First-principles data

Calculations on LaTaSbO (P4/nmm) with HSE03+SOC yield a unit cell volume (8 atoms) of 171.0 Å³.
Calculations on trigonal Sn5Si7 (P3m1) with DFT (PBE) yield a unit cell volume (12 atoms) of 317.7 Å³.
With r2SCAN meta-GGA, we obtain for cubic BiSnAu (F-43m) a volume of the conventional unit cell (12 atoms) of 326.1 Å³.
Calculations on tetragonal Nb5BaO8 (P4/m) with r2SCAN meta-GGA yield a unit cell volume of 180.6 Å³, a number of atoms in the cell of 14 and a volume per atom of 12.90 Å³.
Calculations on Ta2Ag9Ni (P4/mmm) with EAM (force field) yield a volume of the unit cell of 200.0 Å³ and a number of atoms in the cell of 12.
Calculations on trigonal Co3Ru2Nb (P3m1) with DFT (PBEsol) yield a cell volume of 75.36 Å³, a number of atoms in the cell of 6 and a volume per atom of 12.56 Å³.
With optB88-vdW, we obtain for cubic PbSn3Cs4I12 (Im-3m) a cell volume (40 atoms) of 2028 Å³.
With PBE+D3(BJ), we obtain for ZrSnS4 (P2/m) a unit cell volume of 132.9 Å³, a number of atoms in the cell of 6 and a volume per atom of 22.15 Å³.
With r²SCAN+D3(BJ), we obtain for VTe5 (Cmcm) a cell volume V of 754.3 Å³ and a number of formula units Z of 4.
Calculations on hexagonal PbAs2O6 (P6_3/mcm) with r2SCAN meta-GGA yield a cell volume (18 atoms) of 228.8 Å³.
With PBE+D3(BJ), we obtain for trigonal SbNbAs2Cl2 (P3m1) a cell volume (6 atoms) of 135.2 Å³.
With PET-OMat-S (machine-learned potential), we obtain for trigonal Sc3Te2Se (P-3m1) a volume of the conventional unit cell (6 atoms) of 143.6 Å³.
Calculations on orthorhombic SrCsAs (Pnma) with r²SCAN+rVV10 yield a volume of the conventional unit cell of 442.0 Å³ and a number of formula units Z of 4.
Calculations on orthorhombic In3RhIr2Ti2Zr (Amm2) with PET-MAD-S 1.6 (machine-learned potential) yield a unit-cell volume (Z = 2) of 315.8 Å³ and a volume per atom of 17.55 Å³.
Calculations on monoclinic W2BaO7 (P2_1/c) with r²SCAN+rVV10 yield a cell volume of 530.8 Å³ and a number of atoms in the cell of 40.
Calculations on trigonal Nb2TaP3 (P3m1) with DFT (PBEsol) yield a unit cell volume (Z = 2) of 225.3 Å³ and a volume per atom of 18.77 Å³.
With rVV10, we obtain for triclinic C18H4F4N4Se4 (P-1) a cell volume of 429.4 Å³ and a number of atoms in the cell of 34.
With revTPSS, we obtain for rhombohedral VCl3 (R-3) (remark: it relaxed far from the starting structure) a volume of the conventional unit cell (hexagonal axes) of 724.3 Å³ and a number of atoms in the cell of 24.
Calculations on NpBi (Fm-3m) with optB88-vdW yield a unit-cell volume (Z = 4) of 261.2 Å³ and a volume per atom of 32.65 Å³.
With r²SCAN0, we obtain for CaSiF6 (R-3m) a unit cell volume (hexagonal axes, 24 atoms) of 253.2 Å³.
With r²SCAN+rVV10, we obtain for monoclinic InCuF6 (C2/m) a cell volume V of 195.7 Å³ and a number of atoms in the cell of 16.
Calculations on monoclinic WZn2O4 (C2/c) with r2SCAN meta-GGA yield a unit cell volume (Z = 4) of 374.1 Å³.
Calculations on rhombohedral Sn4Au2Ni (R-3m) with r2SCAN meta-GGA yield a cell volume (hexagonal axes) of 461.2 Å³ and a number of atoms in the cell of 21.
With MACE-MPA-0 (machine-learned potential), we obtain for orthorhombic Ni4PdPtRu2 (Pmm2) a cell volume V of 103.8 Å³, a number of formula units Z of 1 and a volume per atom of 12.97 Å³.
Calculations on cubic Nb3TiCN3 (Pm-3m) with LAK (remark: doubtful: the pseudopotential, basis or grid may have caused an error) yield a cell volume V (8 atoms) of 88.81 Å³ and a volume per atom of 11.10 Å³.
With r2SCAN meta-GGA, we obtain for cubic perovskite BiBaO3 a unit cell volume of 83.45 Å³ and a number of atoms in the cell of 5.
With r2SCAN meta-GGA, we obtain for hexagonal AlZnNb4C2 (P-6m2) a cell volume (8 atoms) of 116.8 Å³.
With r2SCAN meta-GGA, we obtain for trigonal ordered Sn0.5Si0.5O2 (P312) a cell volume V of 466.2 Å³ and a number of atoms in the cell of 24.
With r2SCAN meta-GGA, we obtain for rhombohedral AlB (R-3m) a cell volume (hexagonal axes) of 126.2 Å³ and a number of atoms in the cell of 12.
Calculations on tetragonal Sc4CAs2 (I4/mmm) with PET-OMat-S (machine-learned potential) yield a unit cell volume of 263.1 Å³, a number of formula units Z of 2 and a volume per atom of 18.80 Å³.
With HSE06+D3(BJ), we obtain for Hf2TiSe6 (R-3) a unit cell volume (hexagonal axes, Z = 3) of 603.6 Å³.
With PBE+D3(BJ), we obtain for cubic Cd4SO3 (P-43m) a cell volume V (8 atoms) of 148.5 Å³ and a volume per atom of 18.56 Å³.